We ran r²SCAN+rVV10 on CsZnAuS2 (Cmme) and found that its average volume per atom is 25.6 A^3/atom.
When lead zirconium titanium oxide (Pb2ZrTiO6) (P4mm) is calculated with r2SCAN (remark: signs depend on the cell's orientation), the e15 is 6.52 C/m2, the e31 is 0.94 C/m2 and the e33 is 3.19 C/m2.
We ran r²SCAN+rVV10 on thallium indium selenide (TlInSe) (P31m) and found that its computed energy gap is 0.00 eV.
When K2Dy2USe6 (C2/m) is calculated with r²SCAN+rVV10 (remark: 4f levels left out), the hull distance is 11 meV/atom, the ρ_calc is 5.42 g/cm^3 and the net magnetisation without the 4f contribution is 0.00 μB per formula unit.
When S(i) in Be2SeS (I-42d) (in the growth environment that most promotes this defect) is calculated with r²SCAN with HSE06 band edges, the defect formation energy ΔH_D,q (q = +2, E_F = E_V) is 3.00 eV, the defect formation energy ΔH_D,q (q = +1, E_F = E_V) is 3.40 eV, the defect formation energy ΔH_D,q (q = 0, E_F = E_V) is 4.00 eV and the defect formation energy ΔH_D,q (q = -2, E_F = E_V) is 10.87 eV.
We ran r²SCAN+rVV10 on chalcopyrite InLiTe2 (300 K) and found that its lattice thermal conductivity along the a axis within a single 100 nm grain is 2.0 W/mK, its κ_L along b in a single 100 nm grain is 2.0 W/mK and its phonon thermal conductivity in the c direction inside one 100 nm grain is 2.5 W/mK.
When calcium silver nitride (Ca2AgN) (Cmcm) is calculated with r2SCAN, the formation enthalpy is -0.72 eV atom⁻¹.
We ran r²SCAN+rVV10 on AcZnGeI (R-3m) and found that its energy offset between the first and second valence bands is 0.00 eV.